HSE06 with independent particles, at 589 nm predicts that TaKO3 [Pm-3m, cubic] (wavelength: 589) has a refractive index at 589 nm, if that lies below the direct gap, on HSE06's bands of 2.11 and a birefringence at 589 nm, if that lies below the direct gap, on HSE06's bands of 0.000.